formula	symmetry	functional	result
ZrSnO4	P2/c	r2SCANh	volume of the unit cell 145.3 Å³; number of formula units Z 2
K3PSe3S	Cm	mBEEF	cell volume V 514.4 Å³; number of atoms in the cell 16